r2SCAN meta-GGA run on Au3Cu2La3 in Cmcm, No. 63 finished: real relative permittivity (n² − k²) at 633 nm = -8.1, ε″(633 nm) = 12